According to DFT (PBEsol), KTlO (space group C2/m) (-2.4% uniaxial strain along [010]) has a longest Tl–X distance (X = first-shell neighbor) of 2.405 Å and a ⟨ε_⊥⟩ of 0.582 %.